CsN2 in I4/mmm was studied in r2SCAN, where its cell volume V equals 154.7 Å³ and its number of formula units Z equals 2.
Within r2SCAN+rVV10, Pd5Br2Cl8 in Cm is found to have a volume of the conventional unit cell of 698.7 Å³, a number of formula units Z of 2 and a volume per atom of 23.29 Å³.
Within PET-MAD-S 1.6+D3(BJ) (machine-learned potential), LaOCl in P4/nmm is found to have a conventional cell volume (Z = 2) of 115.4 Å³ and a volume per atom of 19.24 Å³.
Within PBEsol, MgZnSSe in #156 is found to have a unit cell volume (8 atoms) of 180.0 Å³ and a volume per atom of 22.49 Å³.